DFT results

PbRe₂O₈ (P3̄)
functional: DFT (r2SCAN)
net magnetic moment: 0.00 μB/formula unit

La₂BeNiO₆ (Fm3̄m)
functional: DFT (r2SCAN)
magnetic moment per formula unit: 0.00 μB

DyPaO₄ (I4₁/amd)
functional: DFT (r2SCAN)
remark: 4f moments left out
total spin moment: 0.00 μB/formula unit

C14 ScFe2 (P63/mmc)
functional: r2SCAN+D3
net magnetisation per formula unit: 3.38 Bohr magnetons

CdZn₂S₃ (Cc)
functional: r2SCANh
magnetic moment: 0.00 μB/formula unit

Cd₄Se₃S (P4̄3m)
functional: DFT (r2SCAN)
net magnetic moment: 0.00 μB per formula unit

In₃C (R3̄m)
functional: DFT (r2SCAN)
total magnetic moment: 0.00 μB per formula unit

KSrFeBr₅ (C2/c)
functional: r2SCAN+U+rVV10
magnetic moment: 0.00 μB per formula unit